According to HSE, O11TeTi4 in No. 2 (elements: Te and Ti) has an energy of the cheapest swap of Te and Ti of 0.96 eV.